According to DFT (PBE), K₃CrSe₃ (P6₃/mcm, No. 193) has a volume of the unit cell (Z = 2) of 447.0 Å³.
According to r2SCAN meta-GGA, Mg₂CdZnO₄ (Pmm2, No. 25) has a volume of the unit cell of 83.60 Å³, a number of atoms in the cell of 8 and a volume per atom of 10.45 Å³.
At the PET-MAD-S 1.6 (machine-learned potential) level, AuScSe₂ (I4₁/amd, No. 141) shows a volume of the unit cell of 358.8 Å³ and a number of atoms in the cell of 16.
At the r2SCANh level, AcAs (Fm-3m) shows a volume of the unit cell of 267.5 Å³ and a number of formula units Z of 4.
At the PET-OMat-S (machine-learned potential) level, SnSi4 (Imma) shows a volume of the unit cell of 461.9 Å³ and a number of atoms in the cell of 20.
At the DFT (PBE) level, Ga2NP (P3m1) shows a volume of the unit cell (4 atoms) of 64.44 Å³.
At the r2SCAN meta-GGA level, OsBe (Pm3̄m, No. 221) shows a volume of the unit cell (2 atoms) of 21.64 Å³ and a volume per atom of 10.82 Å³.
According to r2SCAN meta-GGA, Ti4NbGe3 (P-31m) has a volume of the unit cell of 261.6 Å³ and a number of formula units Z of 2.